Compound; Space group; System; Theory; Linear specific heat coefficient γ [mJ/(mol K²)]
tetragonal Y₄NbN₅; No. 79; -; PBEsol+DMFT; 6.84
NbSn; I4/mmm; -; PBEsol+DMFT; 4.324
CdPtNiPb; F-43m; -; PBEsol+DMFT; 5.964
LaCoNiAs2; I-4m2; -; PBEsol+DMFT; 17.420
tetragonal Ba₂TmCu₃O₆; No. 123; (101) facet, thickness t = 3.6 Å; PBEsol+DMFT; 64.01
tetragonal Sc₂HfTiRu₂Co₂; No. 99; (1,1) superlattice; PBEsol+DMFT; 10.072
cubic SrMnSn₃; No. 221; lattice parameters set to SrMnGa₃ values; PBEsol+DMFT; 49.465
orthorhombic Sc₂TiS₄; No. 65; lattice parameters set to Sc₂HfS₄ values; PBEsol+DMFT; 20.706